tetragonal BaCa3Zn2 (#99)
functional: DFT (r2SCAN)
G: 14.4 GPa
Young's modulus: 35.6 GPa
lateral contraction ratio ν: 0.24
mass density: 3.25 g/cc
bulk modulus of elasticity: 22.7 GPa
universal anisotropy index A^U: 0.22

tetragonal HfCuAu (#107)
functional: DFT (r2SCAN)
G: 43.1 GPa
Young's modulus: 119 GPa
lateral contraction ratio ν: 0.38
mass density: 14.6 g/cc
bulk modulus of elasticity: 159 GPa
universal anisotropy index A^U: 6.6

tetragonal BaCo2N2 (#140)
functional: DFT (r2SCAN)
G: 30 GPa
Young's modulus: 81 GPa

triclinic Pb15VS48 (#1)
functional: r2SCAN+rVV10
G: 9 GPa
Young's modulus: 23 GPa

CaGaSn (P63/mmc)
functional: DFT (r2SCAN)
G: 33 GPa
Young's modulus: 81 GPa

trigonal PtAs (#164)
functional: DFT (r2SCAN)
G: 33 GPa
Young's modulus: 92 GPa

MgSc2O4 (Pnma)
functional: DFT (r2SCAN)
G: 62 GPa
Young's modulus: 165 GPa

trigonal Bi4SiTe7 (#164)
functional: r2SCAN+rVV10
G: 20.9 GPa
Young's modulus: 51.3 GPa
lateral contraction ratio ν: 0.23
mass density: 7.34 g/cc
bulk modulus of elasticity: 30.0 GPa
universal anisotropy index A^U: 1.5

AgGaS2 (Pna21)
functional: DFT (r2SCAN)
G: 21.1 GPa
Young's modulus: 57.4 GPa
lateral contraction ratio ν: 0.36
mass density: 4.65 g/cc
bulk modulus of elasticity: 67.2 GPa
universal anisotropy index A^U: 0.21
expt.: AgGaS2 (I-42d): shear modulus 19 GPa, Young's modulus 52 GPa, Poisson's ratio 0.37, density 4.58 g/cm³, bulk modulus 66.8 GPa

trigonal BaSrZn2Si2 (#164)
functional: DFT (r2SCAN)
G: 38.8 GPa
Young's modulus: 93.0 GPa
lateral contraction ratio ν: 0.20
mass density: 4.50 g/cc
bulk modulus of elasticity: 51.1 GPa
universal anisotropy index A^U: 0.28

cubic MgRhIrAl (#216)
functional: DFT (r2SCAN)
G: 110 GPa
Young's modulus: 277 GPa
lateral contraction ratio ν: 0.26
mass density: 10.4 g/cc
bulk modulus of elasticity: 190 GPa
universal anisotropy index A^U: 0.01

orthorhombic Al2Si8C9O (#26)
functional: r2SCAN+rVV10
G: 171 GPa
Young's modulus: 407 GPa

orthorhombic Sc3Nb (#25)
functional: DFT (r2SCAN)
G: 37.2 GPa
Young's modulus: 96.2 GPa
lateral contraction ratio ν: 0.29
mass density: 4.23 g/cc
bulk modulus of elasticity: 77.9 GPa
universal anisotropy index A^U: 0.06

Y3RhIr2ZnIn2 (Amm2)
functional: DFT (r2SCAN)
G: 36.5 GPa
Young's modulus: 98.9 GPa
lateral contraction ratio ν: 0.36
mass density: 9.49 g/cc
bulk modulus of elasticity: 114 GPa
universal anisotropy index A^U: 0.47

rhombohedral PdAu2Sn4 (#166)
functional: DFT (r2SCAN)
G: 16.6 GPa
Young's modulus: 46.8 GPa
lateral contraction ratio ν: 0.41
mass density: 10.1 g/cc
bulk modulus of elasticity: 84.7 GPa
universal anisotropy index A^U: 0.29

Mn2PdS4 (Fd-3m)
functional: DFT (r2SCAN)
G: 27 GPa
Young's modulus: 72 GPa